First-principles data

We ran ensemble Monte Carlo (on r2SCAN's valleys corrected by HSE06) on CuMg2InS4 (space group Pmn21) (bands: hse06, direction: fastest, kelvin: 300, field: 100, length: 50) and found that its maximum drift velocity of electrons is 1.72 10⁷ cm/s, its field at which electrons reach 90% of their maximum velocity is 62 kV/cm, its field at the electrons' peak velocity is 88 kV/cm, its fall of the electrons' velocity between the field of its maximum and twice that field is 28 %, its drift velocity of electrons at 100 kV/cm is 1.70 10⁷ cm/s and its mean energy of electrons at 100 kV/cm is 0.289 eV.